Formula, Space group, System, Functional, Result
CsFe2S3, Cmcm, 300 K, r²SCAN+rVV10, median free path ℓ of the phonons that carry heat 14 nm; median heat-carrier speed 2.0 km s⁻¹; median phonon lifetime (heat-carrying modes) 6.2 ps
LaZrCo10, Pmmm, "neutral hydrogen interstitial (H_i), supercell of 24 atoms", v2-sregTM, DOS within ~0.4 eV of EF 1.086 states/eV per atom; spin polarization near EF -66.35 %; total magnetization of the cell 27.11 Bohr magnetons; maximum site-projected spin moment 1.609 Bohr magnetons